First-principles data

| formula | symmetry | case | functional | remark | result |
|---|---|---|---|---|---|
| Ac₂AgAu₃ | Pmm2 | - | DFT (r2SCAN) | - | V_zz(Ag) 13.6 ×10²¹ V/m²; EFG asymmetry (Ag) 0.04 |
| Sc₂Ir₅InSi₂ | P4/mbm | - | DFT (r2SCAN) | - | V_zz(Sc) 1.93 ×10²¹ V/m²; EFG asymmetry (Sc) 0.26; magnitude of C_Q(Sc) 10.3 MHz; highest Sc NQR frequency 2.19 MHz; V_zz(In) 1.59 ×10²¹ V/m²; EFG asymmetry (In) 0.00 |
| RbTiBr₃ | P1̄ | (010) surface, RbBr-terminated, with 2 Br beneath, from the bulk band edges | r2SCAN+U+rVV10 | - | surface ionisation energy 4.16 eV |
| NaMg₂VF₈ | Cmmm | - | r2SCAN + spin-orbit coupling | - | local orbital moment on V for spin quantisation along the c axis -0.046 μ_B; orbital moment μ_L of V for b-axis magnetisation -0.038 μ_B |
| Cd2ZnS3 | Imm2 | Er on Cd's site, in the growth that favours it most | r2SCAN with HSE06 band edges | - | charge-state +1 formation energy (E_F at the VB maximum) -0.69 eV; charge-state 0 formation energy (E_F at the VB maximum) 1.65 eV |
| VCuSb | I4/mmm | - | DFT (r2SCAN) | - | maximum integrated spin magnetization within an atomic sphere 1.47 μ_B; average spin splitting in the highest 1 eV of occupied states 0.113 eV; mean spin splitting ⟨ΔE_s⟩ of the empty bands (lowest 1 eV) 0.12 eV; max. current spin polarization P_max 24 %; E(best non-AM order) − E(best AM order) 1.2 meV per magnetic atom |
| K4PdPu3O12 | Im-3m | - | r2SCAN+U | - | on-site magnetic moment m_Pd 1.06 μ_B; on-site magnetic moment m_Pu 2.19 μ_B |
| HgAl2Te4 | I-4 | - | r2SCAN+rVV10 and r2SCAN | - | peak center of the strongest Raman line 103 1/cm; Raman peak area percent (strongest line) 58; Raman efficiency (strongest line) 6800 ×10⁻⁹ per cm per sr; Raman efficiency (total) 12000 ×10⁻⁹ per cm per sr; mean ε_∞ 8.28 |
| CsGeIBr₂ | P4/mmm | - | hybrid DFT (HSE06) | - | theoretical electronic band gap 0.68 eV |
| cubic CdSe(110) deposited on cubic NbRuSb(110) | - | - | r2SCAN+rVV10 with HSE06 band edges | - | valence-band edge of CdSe above that of NbRuSb -1.38 eV; conduction-band edge of CdSe above that of NbRuSb -0.985 eV |
| Cu₅O₂(PO₄)₂ | P1̄ | - | DFT (r2SCAN) | - | energy above hull (E_hull) 6 meV per atom; cohesive energy 4.66 eV/atom; volumetric mass density 4.63 g/cc |
| potassium hexafluorotitanate (K₂TiF₆) | P3̄m1 | holes in the valence band | r2SCAN + spin-orbit coupling | The holes are so heavy that they may hop rather than move in bands, which the calculation assumes | Seebeck coefficient α for a doping density of 1e+18/cm³ at 600 K 921 uV/K; Seebeck coefficient α for a doping density of 1e+19/cm³ at 600 K 723 uV/K; Seebeck coefficient α for a doping density of 1e+20/cm³ at 600 K 525 uV/K; Seebeck coefficient α for a doping density of 1e+21/cm³ at 600 K 326 uV/K |